First-principles data

We ran HSE06+D3 on rhombohedral NaSnN (sodium tin nitride) (space group R3m, #160) and found that its M_tot per f.u. is 0.00 Bohr magnetons.
We ran r2SCAN on tetragonal Ti5MnFe4 intermetallic (space group P4/mmm, #123) and found that its total spin moment is 0.43 μB/formula unit.
When cubic TiCo2In intermetallic (space group Fm-3m, #225) is calculated with PBEsol (remark: other calculations of this phase find no net moment), the net magnetic moment is 1.03 μB per formula unit.
We ran r2SCAN on cubic U4Ru7Ge6 (uranium ruthenium germanide) (space group Im-3m, #229) and found that its magnetic moment is 6.6 μB per formula unit.